HSE06 run on TaS3 (P21/m) finished: computed Eg = 0.00 eV; vs lab value: TaS3 (phase not stated): optical gap = 0.16 eV (charge density wave state, full gap 2Delta, optical conductivity)